Crystal & Space group & Method & Unit-cell volume [Å³] & Number of atoms in the cell \\
\hline
MgAg$_{2}$SbS$_{4}$ & I$\bar{4}$2m, #121 & PET-OMat-S (machine-learned potential) & 400.4 & 16 \\